Calculated properties

Ti(AsO4)F (C2/c), (111) surface, ending in O over F and AsO
functional: r2SCAN
specific surface energy: 0.73 J/m^2

Cu2CdIn2Se5(501) (C222_1)
functional: r2SCAN
specific surface energy: 0.43 J/m^2

CuMnS2(010) (Pna2_1)
functional: r2SCAN
specific surface energy: 0.53 J/m^2

TlHClBr(010) (Cm), 15.0 Å film
functional: optB88-vdW
remark: doubtful: it includes the strain energy of another functional's geometry
specific surface energy: 0.16 J/m^2

Ba2NiGe(11-20) (R3m), 8.5 Å film
functional: PBEsol
specific surface energy: 0.59 J/m^2

YAG (Y3Al5O12) (Ia-3d), (100) surface
functional: r2SCAN
specific surface energy: 1.78 J/m^2

Hf6NO (R-3), (10-10) surface, 8.0 Å film
functional: HISS
remark: doubtful: it includes the strain energy of another functional's geometry
specific surface energy: 2.36 J/m^2

CaNb2O6 (Pbcn), (100) surface, ending in half a plane of Ca over O
functional: r2SCAN
specific surface energy: 1.33 J/m^2

Li3Zn4NbS8(100) (P-4)
functional: r2SCAN
specific surface energy: 0.57 J/m^2

Cd2Sb2O4IBr(001) (Pm)
functional: r²SCAN+rVV10
specific surface energy: 0.24 J/m^2

RhPt4(100) (I4/m)
functional: r2SCAN
specific surface energy: 2.15 J/m^2

NbBe8Sn7As16(105) (I-4)
functional: r2SCAN
specific surface energy: 0.83 J/m^2

Er2RhSi3(011) (Fddd)
functional: r²SCAN+rVV10
specific surface energy: 1.49 J/m^2

Cu2ZnSiTe4(110) (I-4)
functional: r2SCAN
remark: may be polar
specific surface energy: 0.42 J/m^2

Cu3GaS4(110) (I-42m)
functional: r2SCAN
specific surface energy: 0.57 J/m^2

Mg3Y3Au2Cu(10-10) (P-62m), 19.6 Å film
functional: r²SCAN+SOC
remark: doubtful: it includes the strain energy of another functional's geometry
specific surface energy: 1.34 J/m^2